B2CGd (Pmma, No. 51) was studied in DFT-r2SCAN, where its net magnetic moment equals 0.00 μB per atom. Within DFT-r2SCAN, CoFe3 (P4/nmm, No. 129) is found to have a states at the Fermi level of 0.45 per eV per atom. BiLuO4 (I41/amd, No. 141) was studied in PET-MAD-S 1.6+D3(BJ) (machine-learned potential), where its volume equals 14.7 Å³ per atom. Within DFT-r2SCAN, In3Pd4Sc2 (P-3m1, No. 164) is found to have a wavelength (dip in reflectance) of 490 nm and a reflectance (dip in reflectance) of 38 %. BiMgO(AsO4) (P-1) was studied in DFT-r2SCAN, where its mean electron effective mass equals 1.10 electron masses. Within DFT-r2SCAN, InSr6Zn2 (Immm, No. 71) is found to have an electrons outside the atoms per formula unit of 0.26. AlCl4GaHg2 (Cm, No. 8) was studied in PET-OMat-S (machine-learned potential), where its lowest optical phonon at the zone centre (negative if imaginary) equals 14.48 cm⁻¹. Al3Nb12Pd (Pmmm, No. 47) was studied in DFT-r2SCAN, where its absorption of a small sphere in water (400 to 700 nm) equals 12 μm²/μm³ and its absorption of a small sphere in water (700 to 1350 nm) equals 3.6 μm²/μm³. Al13S21Tl3 (Cm, No. 8) was studied in r2SCAN shifted to the HSE06 gap, where its onset of direct absorption at 1 per μm equals 4.27 eV, its calculated onset above band gap equals 0.19 eV, its onset of direct absorption at 10 per μm equals 4.65 eV, its direct absorption at 589 nm equals 0.00 per μm and its efficiency of an ideal solar cell 0.5 μm thick by direct absorption equals 0.0 %. Al3CuLa2Pt4 (P-4m2, No. 115) was studied in DFT-r2SCAN (remark: elastically unstable), where its elastic constant (C11) equals 145 GPa, its elastic constant (C12) equals 87.4 GPa, its elastic constant (C13) equals 116 GPa, its elastic constant (C33) equals 164 GPa, its elastic constant (C44) equals 45.0 GPa and its elastic constant (C66) equals -13.3 GPa. Within DFT-HSE06, B on Si's site next to Si on N's site in beta-Si3N4 (P63/m) (remark: B_Si–Si_N(-2) can rearrange into a lower defect; B_Si–Si_N can rearrange into a lower defect) is found to have a net spin moment (charge -2) of 0 μB. Within DFT-r2SCAN, Ni2Pt5Zn (Pbam, No. 55) is found to have a field gradient Vzz (Ni) of 3.88 ×10²¹ V/m², a quadrupole coupling size (Ni) of 15.2 MHz, a highest NQR line (Ni) of 7.99 MHz, a field gradient Vzz (Zn) of -2.79 ×10²¹ V/m² and a field gradient's asymmetry (Zn) of 0.35. Within DFT-HSE06, Cs2PdS2 (Immm, No. 71) is found to have a formation energy of -1.00 eV per atom. N3Sc4Si (P63/mmc, No. 194) was studied in DFT-r2SCAN, where its wavelength (dip in reflectance) equals 500 nm and its reflectance (dip in reflectance) equals 32 %. Within r2SCAN+rVV10, Ag2MoTe4 (I-42m, No. 121) is found to have a formation energy of -0.04 eV per atom. P63mc CdS(10-10) on P63mc CdSe(10-10) was studied in r2SCAN+rVV10, where its work of separation equals 0.929 J/m², its shortest distance across equals 2.55 Å and its interface dipole equals -0.123 eV. Within DFT-r2SCAN, CuPd2Sn (Pmma, No. 51) is found to have a unscreened plasma energy of free electrons of 4.95 eV, a least unscreened plasma energy over polarisations of 4.53 eV, a plasmonic quality −ε1/ε2 at 633 nm of 0.45, a sunlight absorbed by an opaque piece of 35 %, a daylight through a 10 nm film of 26 % and a mean interband ε2 from 800 to 2500 nm of 31. Within r2SCAN+rVV10 shifted to the HSE06 gap, C12H8BrF3N2O3 (P-1) is found to have a refractive index at 589 nm (along a) of 1.54, a refractive index at 589 nm (at 26° from b) of 2.01 and a refractive index at 589 nm (at 36° from c) of 2.28. Within r2SCAN+SOC, CuNi (Pnma, No. 62) is found to have a spin magnetisation of 0.24 T. Within DFT-r2SCAN, UPt (Cmcm) (remark: metallic, and in good metals electrons carry most of the heat) is found to have a bulk over shear modulus of 3.81, a longitudinal sound speed of 3.16 km/s, a transverse sound speed of 1.40 km/s, a mean sound speed of 1.58 km/s, a Debye temperature of 165 K and a minimum lattice thermal conductivity of 0.41 W/(m K). Within r2SCAN+U, BiCoSeO6 (P-31c) is found to have a highest polar longitudinal frequency of 716 cm-1. Within DFT-r2SCAN, Ge2Rh3Sr (P6/mmm, No. 191) is found to have an electrons per atom (filled shells, Rh 4d) of 8.5, a band centre from the Fermi level (filled shells, Rh 4d) of -2.49 eV, an electrons per atom (filled shells, Ge 4s) of 1.4, a band centre from the Fermi level (filled shells, Ge 4s) of -9.47 eV, an electrons per atom (filled shells, Ge 4p) of 2.8 and a band centre from the Fermi level (filled shells, Ge 4p) of -3.82 eV. Within r2SCAN+rVV10, AuCdRbS2 (Pcca, No. 54) (at 300 K) is found to have a frequency below which heat is carried in 100 nm grains (50%) of 29 cm-1 and a frequency below which heat is carried in 100 nm grains (90%) of 103 cm-1. CuMg30O32Sr (P4/mmm, No. 123) was studied in r2SCAN+U, where its mean Bader basin volume (Sr) equals 13.2 Å³, its mean Bader basin volume (Cu) equals 8.7 Å³, its mean Bader basin volume (Mg) equals 4.5 Å³ and its mean Bader basin volume (O) equals 14.2 Å³.